DFT results

Within r2SCAN, hexagonal Zn9Ni2Ca in P6/mmm, no. 191 is found to have a states at the Fermi level of 0.40 per eV per atom.

monoclinic titanium triselenide in P2_1/m, no. 11 was studied in r²SCAN+rVV10, where its electron mass within layers equals 0.35 m_e, its electron density of states mass equals 2.2 m_e, its effective density of conduction states at 300 K equals 8.1e+19 per cm³, its distance to the next conduction band equals 0.05 eV, its hole mass equals 0.72 m_e and its hole mass within layers equals 0.49 m_e.

ErGaO3 in P63cm was studied in HSE06 (remark: 4f levels left out), where its calculated least direct gap equals 4.80 eV and its calculated band gap with spin-orbit coupling equals 4.72 eV.

cubic VCr4CuSe8 in F-43m, no. 216 was studied in r2SCAN, where its energy above hull equals 19 meV/atom, its cohesive energy equals 3.85 eV/atom and its density equals 5.46 g/cm³.

rhombohedral Pu3YNa4S8 in R-3m, no. 166 was studied in r2SCAN, where its electron density of states mass equals 17 m_e, its effective density of conduction states at 300 K equals 1.7e+21 per cm³, its distance to the next conduction band of its spin equals 0.00 eV, its distance to the conduction bottom of the other spin equals 0.83 eV, its hole mass equals 49 m_e and its hole density of states mass equals 17 m_e.

hexagonal CuNiLa in P-6m2, no. 187 was studied in r2SCAN, where its absorption of a small sphere in water (400 to 700 nm) equals 16 μm²/μm³ and its absorption of a small sphere in water (700 to 1350 nm) equals 4.9 μm²/μm³.

Within r2SCAN, Li4B2O5 in C2/c is found to have an energy above hull of 41 meV/atom, a cohesive energy of 5.42 eV/atom and a density of 2.22 g/cm³.

monoclinic Mo2LiO4 in C2/c, no. 15 was studied in HSE06, where its sizes of the largest moments within atomic spheres (Mo) equals 1.56 μB.

Within HSE06, tetragonal Cu2Ag2Co in I4/mmm, no. 139 (ε_biax = +2% in the (001) plane, all other strains zero) is found to have a net magnetic moment of 0.36 μB/atom.

orthorhombic AlPd2Ce in Pnma, no. 62 was studied in r2SCAN, where its mean Bader charge (Ce) equals 1.49 e, its mean Bader charge (Pd) equals -1.44 e and its mean Bader charge (Al) equals 1.40 e.

Within r²SCAN+rVV10, RaSr3I8 in R-3m is found to have a nearest neighbours (Sr–I) of 3.28 Å and a nearest neighbours (Ra–I) of 3.50 Å.

Within r2SCAN, cubic NiMnAs in F-43m, no. 216 is found to have a plasma frequency of 4.95 eV, a rms Fermi velocity of 6.88 ×10⁵ m/s, a resistivity times mean free path of 14.4 ×10⁻¹⁶ Ω m² and a spin polarisation of current of 97 %.

Within r2SCAN, rhombohedral ZnAg4Mg2Ba in R-3m, no. 166 is found to have a reflectance (450 nm) of 72 %, a reflectance (550 nm) of 63 %, a reflectance (633 nm) of 75 % and a reflectance (650 nm) of 77 %.

Within r²SCAN+rVV10, triclinic C13H4O2S5 in P-1, no. 2 is found to have an electron density of states mass of 3.8 m_e, an effective density of conduction states at 300 K of 1.8e+20 per cm³, a distance to the next conduction band of 0.12 eV, a hole mass of 6.7 m_e, a hole density of states mass of 7.7 m_e and an effective density of valence states at 300 K of 5.3e+20 per cm³.

SrInZn2Ga in Imm2 was studied in HSE06, where its calculated band gap equals 0.00 eV.

Within BEEF-vdW, tetragonal PdTiZr in P4/nmm, no. 129 is found to have a density of states within about 0.2 eV of the Fermi level of 0.936 states/eV per atom.

Within r2SCAN, tetragonal ordered Ta0.8Nb0.2W in P4/mmm, no. 123 is found to have a plasma frequency of 7.60 eV, a rms Fermi velocity of 6.90 ×10⁵ m/s, a resistivity times mean free path of 6.75 ×10⁻¹⁶ Ω m², a lowest plasma frequency of 7.09 eV, a highest plasma frequency of 7.84 eV and a resistivity times mean free path along best axis of 6.33 ×10⁻¹⁶ Ω m².

Within r2SCAN, CsCo2P2 in I4/mmm is found to have a quadrupole coupling size (Co) of 19.6 MHz, a highest NQR line (Co) of 4.19 MHz, a field gradient Vzz (P) of -1.91 ×10²¹ V/m² and a field gradient's asymmetry (P) of 0.00.

Within r2SCAN, tetragonal AlMnLaGe2 in I-4m2, no. 119 is found to have a states at the Fermi level per eV per atom of its element (La 5d) of 0.24, a states at the Fermi level per eV per atom of its element (La 4f) of 0.059, a states at the Fermi level per eV per atom of its element (Mn 3d) of 0.20, a states at the Fermi level per eV per atom of its element (Al 3p) of 0.039, a states at the Fermi level per eV per atom of its element (Ge 4s) of 0.006 and a states at the Fermi level per eV per atom of its element (Ge 4p) of 0.13.

Within r²SCAN+rVV10, silver (100)/calcium scandate (001) (remark: this method failed a lab check: work of separation) is found to have a work of separation of 1.01 J/m².

Within r2SCAN, a-Co76Zr7P17 (at.%) (remark: a learned potential made the glass) is found to have a density of 8.047 g/cm³ and a formation energy of -0.184 eV/atom.

triclinic AgAs15 in P-1, no. 2 was studied in r²SCAN+rVV10 shifted to the HSE06 gap, where its refractive index at long wavelengths equals 3.65, its electronic permittivity equals 13.3, its refractive index at 589 nm equals 4.19, its birefringence at long wavelengths equals 0.477, its birefringence at 589 nm equals 0.175 and its onset of direct absorption at 1 per μm equals 1.36 eV.

tetragonal Al2B3N5 in I-4m2, no. 119 was studied in PBEsol, where its lowest optical phonon at the zone centre (negative if imaginary) equals 207.7 cm⁻¹.

Within r2SCAN, monoclinic Al2Au4Mg3 in C2/m, no. 12 is found to have a permittivity at 633 nm (ε1) of -14 and a permittivity at 633 nm (ε2) of 21.